{"formula": "NbPd2", "sg": "Immm", "case": "dilute Ca solute", "xc": "r²SCAN", "remark": "it replaces Nb; with a chemical potential of -0.39 eV for the replaced atom", "E_sol relative to the pure solute element [eV]": 0.41}